Computed values

L21 Ru2MnSi was studied in r²SCAN, where its cell volume equals 203.5 Å³, its number of atoms in the cell equals 16 and its volume per atom equals 12.72 Å³. PbSi4O9 (C2, no. 5) was studied in PBEsol, where its cell volume (Z = 2) equals 311.7 Å³. Within optB86b-vdW, strontium subnitride (Sr2N) (Fd-3m, no. 227) is found to have a cell volume of 1341 Å³, a number of atoms in the cell of 48 and a volume per atom of 27.94 Å³. L12 Ni3Sn was studied in rev-vdW-DF2, where its cell volume equals 51.03 Å³ and its number of atoms in the cell equals 4. Zr2TiV3N8 (Cm, no. 8) was studied in r²SCAN, where its cell volume equals 276.7 Å³, its number of formula units Z equals 2 and its volume per atom equals 9.883 Å³. SnSb2Te4 (R3m, no. 160) was studied in r2SCAN+rVV10, where its cell volume (hexagonal axes) equals 686.1 Å³, its number of atoms in the cell equals 21 and its volume per atom equals 32.67 Å³. chromium tantalate (CrTaO4) (Cmmm, no. 65) was studied in PBEsol, where its cell volume equals 128.6 Å³, its number of formula units Z equals 2 and its volume per atom equals 10.72 Å³. La2VOs2B2 (C2/c, no. 15) was studied in PBE, where its cell volume (Z = 8) equals 947.5 Å³. InGaP2 (Amm2) was studied in r²SCAN, where its cell volume equals 731.9 Å³ and its number of atoms in the cell equals 32. TlMnO3 (C2/m) was studied in r2SCAN+U, where its cell volume (20 atoms) equals 317.2 Å³. Within r²SCAN, ZrAu2Al (Fm-3m, no. 225) is found to have a cell volume (16 atoms) of 288.9 Å³. Within r²SCAN, MgAg2In (Fm-3m, no. 225) is found to have a cell volume of 299.5 Å³ and a number of atoms in the cell of 16. Na2NiO2 (Immm) was studied in SevenNet-l3i5 (machine-learned potential), where its cell volume equals 127.7 Å³, its number of atoms in the cell equals 10 and its volume per atom equals 12.77 Å³. moncheite (platinum ditelluride) was studied in rev-vdW-DF2, where its cell volume (3 atoms) equals 77.84 Å³. CoB12C2 (R-3m) was studied in PBE, where its cell volume (hexagonal axes) equals 342.9 Å³, its number of formula units Z equals 3 and its volume per atom equals 7.620 Å³. wurtz-stannite AgCd2GaSe4 was studied in r²SCAN, where its cell volume (16 atoms) equals 431.1 Å³.